compound; space group; method; cell volume V [Å³]; number of atoms in the cell
Ba₃Zn₂(BO₃)₃F; Pnma; hybrid DFT (HSE06); 1046; 72